First-principles data

SCAN gives NaLiMn$_3$Te$_4$ (space group Cm, No. 8) (remark: another spin order may be lower) a net magnetic moment per f.u. of 15.00 μ_B.
hybrid DFT (HSE06) predicts that NbCo$_2$Si (space group Fm$\bar{3}$m, No. 225) has a total magnetic moment of 2.99 μB per formula unit.
DFT (r2SCAN) predicts that BaSrMn$_3$As$_4$ (space group Imm2, No. 44) has a total spin moment per formula unit of 0.00 μB.
r2SCAN+rVV10 predicts that CsCo$_2$As$_2$ (space group I4/mmm, No. 139) has a total spin moment of 0.00 μB per formula unit.
hybrid DFT (HSE06) predicts that Hf$_4$CrCN$_4$ (space group I4mm, No. 107) (remark: another spin order may be lower) has a total magnetic moment per formula unit of 3.21 μB.
r2SCAN+rVV10 gives In3SbTe2 (space group Immm) a magnetic moment of 0.00 μB per formula unit.
r2SCAN+rVV10 predicts that PrNi2Si2 (space group I4/mmm) (remark: other calculations of this phase find no net moment) has a magnetic moment of 2.13 μB/formula unit.
r2SCAN+rVV10 predicts that Cs2CaAt2I2 (space group I4/mmm) has a total spin moment of 0.00 μB per formula unit.
DFT (LDA) gives WTi2ReS8 (space group P-6m2) a net moment of 0.00 μB/formula unit.
r2SCAN+rVV10 predicts that TlPt$_2$Se$_3$ (space group P$\bar{3}$m1, No. 164) has a total moment μ$_{tot}$ of 0.00 μB per formula unit.
DFT (PBEsol) predicts that Th2FeReB8 (space group Amm2) (remark: another spin order may be lower) has a magnetic moment of 1.23 μB/formula unit.
DFT (PBE) predicts that La3Ga4Cl (space group I4/mcm) has a net moment of 0.00 μB/formula unit.
DFT (r2SCAN) gives InTaO$_3$ (space group Fd$\bar{3}$m, No. 227) a total magnetic moment of 0.00 μB/formula unit.
DFT (r2SCAN) gives Co$_2$Pt (space group Cm, No. 8) a net moment of 4.16 μB/formula unit.
DFT (PBEsol) predicts that ilmenite-type nickel titanate (remark: in its own antiferromagnetic order) has a magnetic moment per formula unit of 0.00 μB.
DFT (PBEsol) gives TiWP$_2$ (space group P6$_3$/mmc, No. 194) a net magnetic moment per f.u. of 0.00 μ_B.
OFR2 gives Mo2Mn (space group I4/mmm) (remark: not the ground state) a net magnetic moment of 1.37 μB per formula unit.
DFT (LDA) gives L12 Ni$_3$Ga a total spin moment of 0.00 μB per formula unit.
hybrid DFT (HSE06) predicts that LiSbO$_3$ (lithium antimonate) (space group C2/m, No. 12) has a magnetic moment of 0.00 μB/formula unit.
r2SCAN+rVV10 predicts that AuInTe$_2$ (space group Ibam, No. 72) has a magnetic moment of 0.00 μB/formula unit.
r2SCAN+rVV10 gives CoTi$_2$Te$_5$ (space group P$\bar{3}$m1, No. 164) a magnetic moment per formula unit of 0.23 μB.
B3LYP predicts that hexagonal tantalum disilicide has a magnetic moment of 0.00 μB per formula unit.
r2SCAN+rVV10 gives CoRhIrS$_4$ (space group Imma, No. 74) a net moment of 0.00 μB/formula unit.
hybrid DFT (HSE06) gives Ca$_3$PbO (space group P6$_3$/mmc, No. 194) a total spin moment per formula unit of 0.00 μB.